Computed values

BiCu2O2(PO4) in Pnma / r²SCAN / shear modulus 46.8 GPa / Young's modulus 123 GPa / Poisson ratio 0.31 / density 6.44 g/cm³ / hydrostatic bulk modulus 105 GPa / universal anisotropy index 0.73
CaLaAuZn in F-43m / r²SCAN / shear modulus 23.0 GPa / Young's modulus 60.8 GPa / Poisson ratio 0.32 / density 7.26 g/cm³ / hydrostatic bulk modulus 56.3 GPa / universal anisotropy index 0.02
YRh2GeSi in P4/nmm / r²SCAN / shear modulus 55.6 GPa / Young's modulus 150 GPa / Poisson ratio 0.35 / density 7.77 g/cm³ / hydrostatic bulk modulus 162 GPa / universal anisotropy index 0.12
Y5Bi4Se in I4/m / r2SCAN+rVV10 / shear modulus 39.6 GPa / Young's modulus 98.4 GPa / Poisson ratio 0.24 / density 7.61 g/cm³ / hydrostatic bulk modulus 64.2 GPa / universal anisotropy index 1.1
hexavanadium tridecaoxide (V6O13) in C2/m / r2SCAN+U / shear modulus 73.7 GPa / Young's modulus 194 GPa / Poisson ratio 0.32 / density 3.92 g/cm³ / hydrostatic bulk modulus 175 GPa / universal anisotropy index 0.39; vs experiment: density 3.9 g/cm³ (monoclinic)
NaYO2 in C2/c / r²SCAN / shear modulus 64.5 GPa / Young's modulus 160 GPa / Poisson ratio 0.24 / density 4.40 g/cm³ / hydrostatic bulk modulus 95.3 GPa / universal anisotropy index 0.60
La2(CN2)3 in C2/m / r²SCAN / shear modulus 29.5 GPa / Young's modulus 79.8 GPa / Poisson ratio 0.35 / density 4.00 g/cm³ / hydrostatic bulk modulus 79.9 GPa / universal anisotropy index 2.1
Sr2Ir3AuGa4 in P-4m2 / r²SCAN / shear modulus 26.6 GPa / Young's modulus 73.9 GPa / Poisson ratio 0.39 / density 10.5 g/cm³ / hydrostatic bulk modulus 108 GPa / universal anisotropy index 1.9